{"formula": "hexagonal NiSrO₃", "xc": "PBEsol", "calculated band gap [eV]": 1.03}
{"formula": "RhCdAgF₆", "sg": "P4₂nm", "xc": "HSE06", "calculated lowest direct bandgap [eV]": 3.34, "calculated band gap including spin-orbit coupling [eV]": 3.27}
{"formula": "AlGeTe", "sg": "R-3m", "xc": "r2SCAN", "rigidity modulus [GPa]": 16, "Young's modulus [GPa]": 38}
{"formula": "TiMn₂Na₂S₆", "sg": "C2/m", "xc": "r2SCAN", "energy above the ground-state hull [meV per atom]": 1, "cohesive energy per atom [eV atom⁻¹]": 4.06, "crystallographic density D_x [g/cm³]": 2.99}
{"formula": "Mn₂YB₂", "sg": "I4/mmm", "xc": "PBEsol", "volume per atom [Å3/atom]": 11.5}
{"formula": "BaZrF6", "sg": "Cmme", "case": "F vacancy, site 16o at 0.19 0.13 0.75", "xc": "DD-RSH-CAM", "transition level ε(+/0) measured from the VBM [eV]": 10.53, "transition level ε(+/0) measured down from the CBM [eV]": 1.95, "transition level ε(0/-) measured from the VBM [eV]": 11.16}
{"formula": "InPSe3S", "sg": "P1", "case": "holes", "xc": "HSE06 + spin-orbit coupling", "maximum power factor divided by relaxation time at 300 K [×10¹⁰ W/(m K² s)]": 14, "maximum power factor divided by relaxation time at 600 K [×10¹⁰ W/(m K² s)]": 30, "maximum power factor divided by relaxation time at 900 K [×10¹⁰ W/(m K² s)]": 38}
{"formula": "MoBi₆O₁₂", "sg": "R3̄", "case": "hole-type charge carriers", "xc": "r²SCAN + spin-orbit coupling", "thermopower at 300 K for a doping level of 1e+18 cm⁻³ [μV K⁻¹]": 542, "thermopower at 300 K for a doping level of 1e+19 cm⁻³ [μV K⁻¹]": 347, "thermopower at 300 K for a doping level of 1e+20 cm⁻³ [μV K⁻¹]": 172, "thermopower at 300 K for a doping level of 1e+21 cm⁻³ [μV K⁻¹]": 66}